Calculated properties

Q: What does r2SCAN give for Sn2Ga3FeY3 (P-62m, #189)?
A: The DOS at the Fermi level is 0.29 per eV per atom.

Q: What does r2SCAN give for AuCoMg2N (P4/mmm, #123)?
A: The DOS at the Fermi level is 0.24 per eV per atom.

Task: estimate the r2SCAN result for MoYC2 (Pnma, #62).
Answer: DOS at the Fermi level 0.33 per eV per atom

Q: What does r2SCAN give for Zn2Rh3Cr (Cmmm, #65)?
A: The DOS at the Fermi level is 0.32 per eV per atom.

Q: What does r2SCAN+rVV10 give for BaCaAs (I4/mmm)?
A: The DOS at the Fermi level is 0.23 per eV per atom.

Task: estimate the r2SCAN result for Ga2Pd3Sr2 (C2/m, #12).
Answer: DOS at the Fermi level 0.45 per eV per atom

Task: estimate the r2SCAN result for L12 hafnium trialuminide (Pm-3m, #221).
Answer: DOS at the Fermi level 0.41 per eV per atom

Q: What does r2SCAN give for PtPd2Fe (P21/m, #11)?
A: The DOS at the Fermi level is 0.56 per eV per atom.

Q: What does r2SCAN give for Sn6Au2Ir (Immm, #71)?
A: The DOS at the Fermi level is 0.44 per eV per atom.

Q: What does r2SCAN+U give for Mo4SrO12 (Im-3m, #229)?
A: The DOS at the Fermi level is 0.17 per eV per atom.

Q: What does r2SCAN give for GaAu6Cr (Fmmm, #69)?
A: The DOS at the Fermi level is 0.34 per eV per atom.

Q: What does r2SCAN give for Pd12Ti3Sc (P4/mmm, #123)?
A: The DOS at the Fermi level is 0.11 per eV per atom.

Task: estimate the r2SCAN result for Ga2CuPt (P-1, #2).
Answer: DOS at the Fermi level 0.28 per eV per atom

Q: What does r2SCAN give for SrPt2Si (P6222)?
A: The DOS at the Fermi level is 0.35 per eV per atom.

Task: estimate the r2SCAN result for Au4AgCu (Cmmm, #65).
Answer: DOS at the Fermi level 0.28 per eV per atom

Task: estimate the r2SCAN result for Au2YGe (Cmcm, #63).
Answer: DOS at the Fermi level 0.38 per eV per atom

Task: estimate the r2SCAN result for AgMgCa4 (F-43m, #216).
Answer: DOS at the Fermi level 0.93 per eV per atom

Q: What does r2SCAN give for Rh2YCa (P4/mmm, #123)?
A: The DOS at the Fermi level is 0.35 per eV per atom.

Q: What does r2SCAN give for Al3Rh2Y (P6/mmm, #191)?
A: The DOS at the Fermi level is 0.57 per eV per atom.

Task: estimate the r2SCAN result for Al2La4S (C2/m, #12).
Answer: DOS at the Fermi level 0.76 per eV per atom

Q: What does r2SCAN+rVV10 give for Pt2AsTe (R3m, #160)?
A: The DOS at the Fermi level is 0.38 per eV per atom.

Q: What does r2SCAN give for Ca3Cu3Ga8 (Immm)?
A: The DOS at the Fermi level is 0.25 per eV per atom.

Task: estimate the r2SCAN result for Al6AuY2Ge4 (R-3m, #166).
Answer: DOS at the Fermi level 0.22 per eV per atom

Task: estimate the r2SCAN+rVV10 result for Bi4ZnBa4 (P42/nmc, #137).
Answer: DOS at the Fermi level 0.77 per eV per atom

Task: estimate the r2SCAN result for InCuNiHf (F-43m, #216).
Answer: DOS at the Fermi level 0.38 per eV per atom

Task: estimate the r2SCAN result for Al2Ga2Ca (P4/nmm, #129).
Answer: DOS at the Fermi level 0.21 per eV per atom

Q: What does r2SCAN give for Ni8Pt2Sb (C2/m)?
A: The DOS at the Fermi level is 1.17 per eV per atom.

Q: What does r2SCAN give for Zn5Ag4Rh (P4/mmm, #123)?
A: The DOS at the Fermi level is 0.23 per eV per atom.

Q: What does r2SCAN give for CrTi2Ge2 (P4/mbm, #127)?
A: The DOS at the Fermi level is 0.67 per eV per atom.

Task: estimate the r2SCAN+rVV10 result for Hg4SeS3 (Pmn21, #31).
Answer: DOS at the Fermi level 0.004 per eV per atom

Task: estimate the r2SCAN result for Ir5Ga3 (Cmmm).
Answer: DOS at the Fermi level 0.58 per eV per atom

Task: estimate the r2SCAN result for In2Au6Pd (C2/m, #12).
Answer: DOS at the Fermi level 0.28 per eV per atom